Calculated properties

With r2SCAN+rVV10, we obtain for BaP2S6 (C2/c) (remark: elastically unstable) a stiffness coefficient c46 of -7.3 GPa. Calculations on CrNdOSe2 (C2/m) with r2SCAN yield a stiffness coefficient c11 of 168 GPa, a stiffness coefficient c12 of 69.8 GPa, a stiffness coefficient c13 of 56.0 GPa, a stiffness coefficient c22 of 175 GPa, a stiffness coefficient c23 of 64.1 GPa and a stiffness coefficient c33 of 181 GPa. Calculations on Rh5MnSc2B2 (P4/mbm) with r2SCAN yield a stiffness coefficient c11 of 312 GPa, a stiffness coefficient c12 of 132 GPa, a stiffness coefficient c13 of 147 GPa, a stiffness coefficient c33 of 312 GPa, a stiffness coefficient c44 of 100 GPa and a stiffness coefficient c66 of 108 GPa. Calculations on Co2Sc3Ge3 (Cmcm) with r2SCAN yield a stiffness coefficient c11 of 221 GPa, a stiffness coefficient c12 of 82.0 GPa, a stiffness coefficient c13 of 55.4 GPa, a stiffness coefficient c22 of 193 GPa, a stiffness coefficient c23 of 62.9 GPa and a stiffness coefficient c33 of 224 GPa. With r2SCAN, we obtain for Ca2Ag3Ga (Cm) a stiffness coefficient c44 of 16.1 GPa, a stiffness coefficient c55 of 18.3 GPa, a stiffness coefficient c66 of 20.6 GPa, a stiffness coefficient c15 of 3.4 GPa, a stiffness coefficient c25 of 9.9 GPa and a stiffness coefficient c35 of 3.9 GPa. Calculations on AlCu3 (P4/mmm) with r2SCAN yield a stiffness coefficient c11 of 157 GPa, a stiffness coefficient c12 of 157 GPa, a stiffness coefficient c13 of 133 GPa, a stiffness coefficient c33 of 190 GPa, a stiffness coefficient c44 of 105 GPa and a stiffness coefficient c66 of 120 GPa. Calculations on Cu2BeSnTe4 (I-4) with r2SCAN+rVV10 yield a stiffness coefficient c11 of 81.1 GPa, a stiffness coefficient c12 of 44.9 GPa, a stiffness coefficient c13 of 44.5 GPa, a stiffness coefficient c33 of 79.8 GPa, a stiffness coefficient c44 of 36.5 GPa and a stiffness coefficient c66 of 36.6 GPa. Calculations on Au2Sr3Ba2 (C2/m) with r2SCAN yield a stiffness coefficient c46 of -0.8 GPa. Calculations on Au3BaSi2 (C2/m) with r2SCAN yield a stiffness coefficient c46 of -20.4 GPa. With r2SCAN, we obtain for BaGeSi (Pmmm) a stiffness coefficient c44 of 19.1 GPa, a stiffness coefficient c55 of 12.2 GPa and a stiffness coefficient c66 of 36.5 GPa. With r2SCAN, we obtain for Ba3CO3Cl4 (Pnma) a stiffness coefficient c11 of 65.7 GPa, a stiffness coefficient c12 of 25.7 GPa, a stiffness coefficient c13 of 25.9 GPa, a stiffness coefficient c22 of 65.3 GPa, a stiffness coefficient c23 of 24.4 GPa and a stiffness coefficient c33 of 40.3 GPa. Calculations on Pt2CuGe (Cmcm) with r2SCAN yield a stiffness coefficient c11 of 205 GPa, a stiffness coefficient c12 of 178 GPa, a stiffness coefficient c13 of 126 GPa, a stiffness coefficient c22 of 250 GPa, a stiffness coefficient c23 of 142 GPa and a stiffness coefficient c33 of 376 GPa. With r2SCAN, we obtain for Al2CrV3C2 (P3m1) a stiffness coefficient c11 of 347 GPa, a stiffness coefficient c12 of 75.4 GPa, a stiffness coefficient c13 of 89.2 GPa, a stiffness coefficient c33 of 332 GPa, a stiffness coefficient c44 of 143 GPa and a stiffness coefficient c14 of 4.6 GPa. With r2SCAN, we obtain for Au4AgCa3 (P4/mmm) a stiffness coefficient c11 of 97.1 GPa, a stiffness coefficient c12 of 40.1 GPa, a stiffness coefficient c13 of 54.5 GPa, a stiffness coefficient c33 of 80.9 GPa, a stiffness coefficient c44 of 27.2 GPa and a stiffness coefficient c66 of 14.0 GPa. Calculations on Zn2PtMgSr (Imm2) with r2SCAN yield a stiffness coefficient c11 of 77.9 GPa, a stiffness coefficient c12 of 41.1 GPa, a stiffness coefficient c13 of 49.6 GPa, a stiffness coefficient c22 of 80.5 GPa, a stiffness coefficient c23 of 49.3 GPa and a stiffness coefficient c33 of 90.9 GPa. Calculations on BiAgCa (P6_3/mmc) with r2SCAN+rVV10 yield a stiffness coefficient c11 of 104 GPa, a stiffness coefficient c12 of 58.1 GPa, a stiffness coefficient c13 of 21.8 GPa, a stiffness coefficient c33 of 50.3 GPa and a stiffness coefficient c44 of 19.2 GPa. With r2SCAN, we obtain for Pd8SiAs2 (C2/m) a stiffness coefficient c46 of 3.5 GPa. With r2SCAN+U, we obtain for LaMoO4 (Cmcm) a stiffness coefficient c44 of 50.5 GPa, a stiffness coefficient c55 of 66.3 GPa and a stiffness coefficient c66 of 15.6 GPa. Calculations on InPt2Pd4 (C2/m) with r2SCAN yield a stiffness coefficient c46 of 5.9 GPa. Calculations on Y5Pd4Zn (P4/mmm) with r2SCAN yield a stiffness coefficient c11 of 135 GPa, a stiffness coefficient c12 of 65.5 GPa, a stiffness coefficient c13 of 68.2 GPa, a stiffness coefficient c33 of 123 GPa, a stiffness coefficient c44 of 31.6 GPa and a stiffness coefficient c66 of 35.1 GPa. With r2SCAN, we obtain for Ga12AgY3 (P4/mmm) a stiffness coefficient c11 of 118 GPa, a stiffness coefficient c12 of 49.2 GPa, a stiffness coefficient c13 of 54.1 GPa, a stiffness coefficient c33 of 90.8 GPa, a stiffness coefficient c44 of 34.0 GPa and a stiffness coefficient c66 of 34.3 GPa. Calculations on PdCaSr3 (C2/m) with r2SCAN yield a stiffness coefficient c11 of 32.7 GPa, a stiffness coefficient c12 of 11.5 GPa, a stiffness coefficient c13 of 10.4 GPa, a stiffness coefficient c22 of 32.3 GPa, a stiffness coefficient c23 of 10.7 GPa and a stiffness coefficient c33 of 33.7 GPa. Calculations on Pd2NiMn (P4/mmm) with r2SCAN yield a stiffness coefficient c11 of 228 GPa, a stiffness coefficient c12 of 126 GPa, a stiffness coefficient c13 of 143 GPa, a stiffness coefficient c33 of 221 GPa, a stiffness coefficient c44 of 106 GPa and a stiffness coefficient c66 of 99.2 GPa. Calculations on AlFe5 (C2/m) with r2SCAN yield a stiffness coefficient c11 of 342 GPa, a stiffness coefficient c12 of 48.3 GPa, a stiffness coefficient c13 of 101 GPa, a stiffness coefficient c22 of 319 GPa, a stiffness coefficient c23 of 115 GPa and a stiffness coefficient c33 of 257 GPa.